We ran Boltzmann equation in r2SCAN on Mg2Si2AsP3 (C2, monoclinic) (temperature: 300) and found that its average κL (r2SCAN, 300 K) is 19.64 W/(m K), its 300 K lattice thermal conductivity (LTC) in the lowest-κ direction from r2SCAN Boltzmann transport calculations is 18.44 W/(m K), its max/min LTC anisotropy at room temperature (DFT-r2SCAN + BTE) is 1.17, its mean relative phonon linewidth at room temperature (r2SCAN) is 0.6 % and its coherence fraction κC/(κP + κC) at room temperature from r2SCAN BTE calculations is 0.55 %.